[r²SCAN+rVV10] amorphous Si₃₅C₁₁N₃₃H₂₁ (at.%, 2.658 g/cm3) (remark: a learned potential made the glass): specific heat capacity in the harmonic approximation at 100 K = 0.178 kJ/(kg K), specific heat capacity in the harmonic approximation at 150 K = 0.345 kJ/(kg K), specific heat capacity in the harmonic approximation at 200 K = 0.506 kJ/(kg K), specific heat capacity in the harmonic approximation at 250 K = 0.652 kJ/(kg K), specific heat capacity in the harmonic approximation at room temperature = 0.778 kJ/(kg K), specific heat capacity in the harmonic approximation at 400 K = 0.972 kJ/(kg K)
[r²SCAN+rVV10] amorphous Si₀.₆₉Al₀.₂Zr₀.₁₁O₁.₁₃₅N₀.₅₁ (remark: a learned potential made the glass): specific heat capacity in the harmonic approximation at 100 K = 0.210 kJ/(kg K), specific heat capacity in the harmonic approximation at 150 K = 0.352 kJ/(kg K), specific heat capacity in the harmonic approximation at 200 K = 0.475 kJ/(kg K), specific heat capacity in the harmonic approximation at 250 K = 0.579 kJ/(kg K), specific heat capacity in the harmonic approximation at room temperature = 0.665 kJ/(kg K), specific heat capacity in the harmonic approximation at 400 K = 0.792 kJ/(kg K)
[r²SCAN+rVV10] amorphous Sb57In11Te18Se14 (remark: a learned potential made the glass): specific heat capacity in the harmonic approximation at 500 K = 0.213 kJ/(kg K), specific heat capacity in the harmonic approximation at 600 K = 0.214 kJ/(kg K)
[DFT-r2SCAN] amorphous W₄₀Ni₂₅Si₁₀P₂₅ (remark: a learned potential made the glass): specific heat capacity in the harmonic approximation at 100 K = 0.134 kJ/(kg K), specific heat capacity in the harmonic approximation at 150 K = 0.177 kJ/(kg K), specific heat capacity in the harmonic approximation at 200 K = 0.203 kJ/(kg K), specific heat capacity in the harmonic approximation at 250 K = 0.218 kJ/(kg K), specific heat capacity in the harmonic approximation at room temperature = 0.227 kJ/(kg K), specific heat capacity in the harmonic approximation at 400 K = 0.237 kJ/(kg K)